[r2SCAN+rVV10] monoclinic S5SnTeW2 in Cm, #8: mean distance from S to its 2 nearest neighbours = 2.444 Å